DFT results

At the DFT (PBEsol) level, SrZrF6 [Fm-3m] shows a volume of the conventional unit cell (32 atoms) of 687.3 Å³. At the HSEsol level, orthorhombic intermetallic TiWPtAl3 [Amm2, No. 38] shows a unit cell volume (12 atoms) of 176.7 Å³ and a volume per atom of 14.73 Å³. At the r2SCAN meta-GGA level, α-scandium shows a cell volume V (2 atoms) of 49.94 Å³ and a volume per atom of 24.97 Å³. At the r²SCAN+U level, Rb2WClF6 [P1] shows a unit cell volume of 222.3 Å³ and a number of formula units Z of 1. According to HSE06 hybrid DFT, monoclinic cesium barium tin telluride (Cs2BaSn2Te4) [C2/m, No. 12] has a cell volume of 779.7 Å³, a number of atoms in the cell of 18 and a volume per atom of 43.31 Å³. At the revTPSS level, tetragonal tantalum molybdenum nitride (TaMoN) [P4/nmm, No. 129] shows a unit cell volume (6 atoms) of 73.50 Å³. According to rVV10, triclinic cesium copper sulfide (CsCuS6) [P-1, No. 2] has a volume of the conventional unit cell (Z = 4) of 810.9 Å³. According to r2SCAN meta-GGA, rhombohedral BaSi(BO3)2 [R-3, No. 148] has a unit-cell volume (hexagonal axes) of 330.6 Å³ and a number of formula units Z of 3. At the r2SCAN meta-GGA level, gallium antimonide-I shows a unit cell volume (Z = 4) of 230.8 Å³ and a volume per atom of 28.85 Å³. At the r2SCAN meta-GGA level, orthorhombic titanium germanide (Ti5Ge4) [Pnma, No. 62] shows a conventional cell volume of 574.9 Å³ and a number of formula units Z of 4. At the BEEF-vdW level, monoclinic intermetallic Ta10AgAu [C2/m, No. 12] shows a cell volume (24 atoms) of 436.7 Å³ and a volume per atom of 18.20 Å³. At the r2SCAN meta-GGA level, Ti3GaC [Pm-3m] shows a unit cell volume of 71.30 Å³ and a number of atoms in the cell of 5. At the DFT (PBEsol) level, orthorhombic intermetallic TaAu [Cmme, No. 67] shows a cell volume (Z = 4) of 137.6 Å³. According to r2SCAN meta-GGA, cubic lanthanum copper thorium oxide (La3Cu4ThO12) [Im-3, No. 204] has a unit cell volume of 456.4 Å³ and a number of formula units Z of 2. According to r²SCAN+U, monoclinic CeMoBO6 [P21/c, No. 14] has a unit cell volume of 457.6 Å³, a number of atoms in the cell of 36 and a volume per atom of 12.71 Å³. According to MACE-MPA-0 (machine-learned potential), trigonal Ge4Sn2SeTe5 [P3m1, No. 156] has a volume of the unit cell of 352.0 Å³ and a number of atoms in the cell of 12.